DFT results

W4S7Se (space group Pm) | MACE-MPA-0+D3(BJ) (machine-learned potential) | unit cell volume: 218.0 Å³ | number of formula units Z: 1 | volume per atom: 18.17 Å³
Fe2CoIr6 (space group P-31m) | optB88-vdW | unit cell volume (Z = 1): 123.1 Å³
LaAlO3 (space group I4/mcm) | PET-OMat-S+D3(BJ) (machine-learned potential) | unit cell volume: 217.7 Å³ | number of formula units Z: 4
Cu3InSe4 (space group I-42m) | PBEsol | unit cell volume: 347.8 Å³ | number of formula units Z: 2
Mg2Y (space group P6/mmm) | HSE06 | unit cell volume (Z = 1): 80.47 Å³
Pt4S3Se5 (space group Cm) | HSE06+D3 | unit cell volume: 477.0 Å³ | number of atoms in the cell: 24
AgCuTl2Te4 (space group I-4) | PBEsol | unit cell volume: 517.3 Å³ | number of formula units Z: 2
ordered Hf0.25Ti0.75C (space group Cmmm) | r2SCAN | unit cell volume (16 atoms): 172.1 Å³ | volume per atom: 10.76 Å³
Sr2IrAu3Ga4 (space group P-4m2) | r2SCAN | unit cell volume (10 atoms): 205.2 Å³ | volume per atom: 20.52 Å³
Ta4InC2P (space group P-6m2) | optB88-vdW | unit cell volume (Z = 1): 118.3 Å³
ordered RbI0.5Cl0.5 (space group P4/mmm) | PET-OMAD-S (machine-learned potential) | unit cell volume: 170.7 Å³ | number of atoms in the cell: 4
orthorhombic LaInO3 (space group Pnma) | PBE | unit cell volume: 289.5 Å³ | number of atoms in the cell: 20
ordered LiScS0.5Te1.5 (space group C2) | PBEsol | unit cell volume: 475.3 Å³ | number of atoms in the cell: 16 | volume per atom: 29.70 Å³
AlNbO4 (space group I41md) | PBEsol | unit cell volume (24 atoms): 247.1 Å³ | volume per atom: 10.30 Å³
rhombohedral Cs4PbBr6 | r2SCAN0 | unit cell volume (hexagonal axes): 2872 Å³ | number of atoms in the cell: 66 | volume per atom: 43.52 Å³
Ba3Ho2O6 (space group Cmcm) | HSE06 | unit cell volume (Z = 4): 812.2 Å³ | volume per atom: 18.46 Å³
SrLaCdIn (space group F-43m) | r2SCAN-L | unit cell volume (16 atoms): 510.4 Å³ | volume per atom: 31.90 Å³
ZrSi2Ge3 (space group P3m1) | PBEsol | unit cell volume (Z = 2): 280.2 Å³
SnSi2Ge3 (space group P3m1) | MS-B86bl | unit cell volume (Z = 2): 285.7 Å³
Cr3MoO12 (space group P4mm) | PBEsol | unit cell volume (16 atoms): 221.3 Å³
ordered In0.5Ga0.5 (space group P4/mmm) | r2SCAN+rVV10 | unit cell volume (2 atoms): 43.42 Å³
Hg6SeSTe4 (space group Cm) | PBEsol | unit cell volume: 769.0 Å³ | number of atoms in the cell: 24 | volume per atom: 32.04 Å³
Ba2Pr3As4Br (space group R-3m) | r2SCAN+rVV10 | unit cell volume (hexagonal axes, 30 atoms): 941.4 Å³
RuIr3 (space group Pmmm) | r2SCAN | unit cell volume: 56.08 Å³ | number of formula units Z: 1 | volume per atom: 14.02 Å³
KLaAs (space group Imm2) | r2SCAN | unit cell volume (12 atoms): 378.4 Å³
Ba2EuCu3O7 (space group Pmmm) | r2SCAN | unit cell volume: 173.9 Å³ | number of formula units Z: 1
ZnBi2Se4 (space group R-3m) | PBE+D3(BJ) | unit cell volume (hexagonal axes): 531.3 Å³ | number of formula units Z: 3
RbNa2AuO2 (space group Pnnm) | r2SCAN | unit cell volume (12 atoms): 225.4 Å³
PtPd3Ni2Si3 (space group Amm2) | PET-OMat-S (machine-learned potential) | unit cell volume: 242.0 Å³ | number of formula units Z: 2 | volume per atom: 13.45 Å³
ordered Sn0.5Si0.5O2 (space group C2) | SevenNet-0 (machine-learned potential) | unit cell volume (24 atoms): 464.6 Å³ | volume per atom: 19.36 Å³
KAgCrO3 (space group Cmcm) | PBE+U | unit cell volume (24 atoms): 369.4 Å³
Ta20N19 (space group R-3m) | r2SCAN | unit cell volume (hexagonal axes): 1282 Å³ | number of atoms in the cell: 117